DFT results

When tetragonal Sc5Mo2 (#139) is calculated with DFT (r2SCAN), the average Bader charge of Mo is -1.10 e.
We ran r2SCAN+U+rVV10 on monoclinic ZnCo2Cl6 (#15) and found that its electron m* at 10° relative to the a axis is 20 mₑ.
We ran r2SCAN+rVV10 on MnSb4S7 (C2/m) and found that its hole effective mass along a direction 8° from [10−1] is 0.70 mₑ, its effective mass of holes in the b direction is 1.5 mₑ and its hole effective mass along a direction 11° from [101] is 1.6 mₑ.
When tetragonal V2Rh9Cu (#123) is calculated with DFT (r2SCAN), the absorption cross section per unit volume of a small sphere in water from 400 to 700 nm is 6.2 μm²/μm³ and the absorption cross section per unit volume of a small sphere in water from 700 to 1350 nm is 1.8 μm²/μm³.
We ran r2SCAN+U+rVV10 on monoclinic RbCuCrCl6 (#5) and found that its m_e* is 25.00 mₑ.
When orthorhombic SrV2O(PO4)2 (#62) is calculated with r2SCAN+U, the phonon cutoff frequency is 1243 cm^-1, the highest long-wavelength LO phonon frequency ω_LO is 1243 cm^-1, the average phonon frequency is 467 cm^-1, the Debye temperature θ_D from the average phonon frequency is 896 K, the largest frequency gap in the phonon band structure is 286 cm^-1 and the zero-point energy correction is 86.9 meV per atom.
When FePdTeO6 (P42nm) is calculated with r2SCAN+U, the ab-plane hole mass is 2.5 mₑ and the effective hole mass along the crystallographic c axis is 4.1 mₑ.
When the diamond(111)–Ag3Sb interface is calculated with r2SCAN with HSE06 band edges (remark: this method failed its lab check), the E_c − E_F at the interface is 4.25 eV and the E_F − E_v at the interface is 1.05 eV.
We ran r2SCAN+rVV10 with HSE06 band edges on interstitial H in ZnSiSb2 (I-42d) (in the growth that favours it most) and found that its formation energy (E_F = E_g/2) is 1.42 eV.
We ran HSE06 + SOC on the interface of In0.75Ga0.25As0.75Sb0.25 with InP1−xSbx (x = 0.3125) on a (001) GaSb substrate and found that its band offset VBM(first layer) − VBM(second layer) is 0.086 eV.
When triclinic C6H5Cl3Se (#2) is calculated with r2SCAN+rVV10, the elastic stiffness C44 is 8.7 GPa, the elastic stiffness C55 is 3.9 GPa, the elastic stiffness C66 is 8.3 GPa, the elastic stiffness C14 is 0.1 GPa, the elastic stiffness C15 is -0.7 GPa and the elastic stiffness C16 is 0.5 GPa.
When tetragonal SrLa2InO (#123) is calculated with r2SCAN+rVV10, the average Bader charge of Sr is 1.22 e, the average Bader charge of La is 1.16 e, the average Bader charge of In is -2.04 e and the average Bader charge of O is -1.49 e.
When La2Pd3AuSn4 (P-4m2) is calculated with DFT (r2SCAN), the principal EFG component V_zz at the La site is 3.63 ×10²¹ V/m², the lanthanum electric field gradient (EFG) asymmetry parameter is 0.34, the size of the La NMR quadrupolar coupling C_Q is 18.1 MHz and the maximum lanthanum nuclear quadrupole resonance (NQR) frequency is 3.83 MHz.
When P63/mmc Hf(10-10) on C2/c LuNbO4(010) is calculated with r2SCAN+rVV10, the smallest cross-interface atomic separation is 2.04 Å and the interfacial dipole is -0.17 eV.
When tetragonal CuBe2GaTe4 (#121) is calculated with r2SCAN+rVV10, the formation energy relative to the convex hull is 18 meV per atom, the cohesion energy is 3.49 eV per atom, the density is 5.58 g cm⁻³ and the DFT+SOC formation energy is -0.363 eV per atom.
When RbBiSeS (R3m) is calculated with r2SCAN+rVV10 shifted to the HSE06 gap, the n_o(589 nm) is 3.37 and the refractive index along the c axis at 589 nm is 2.96.